{"compound": "orpiment (As2S3)", "space_group": "P21/c", "system": "self-trapped electron", "method": "r²SCAN+rVV10", "remark": "no self-trapped carrier was found", "self-trapping energy [eV]": 0.00}
{"compound": "C4H11NO2S", "space_group": "Pmn21", "method": "G0W0+BSE", "exciton binding energy (lowest direct state) [eV]": 1.734, "photon energy of the first optically allowed exciton resonance [eV]": 7.921, "refractive index at 589 nm including excitonic effects": 1.577}
{"compound": "MnHf29N40", "space_group": "C2/m", "method": "r2SCAN", "bulk modulus [GPa]": 204}
{"compound": "C4H7N7O4", "space_group": "P-1", "method": "r²SCAN+rVV10", "E above hull [meV per atom]": 484, "cohesive energy (E_coh) [eV per atom]": 4.31, "ρ [g/cm^3]": 1.79}